Computed values

GGA-PBE predicts that Sr4InBi (P4mm) has a conventional cell volume of 248.7 Å³ and a number of formula units Z of 1.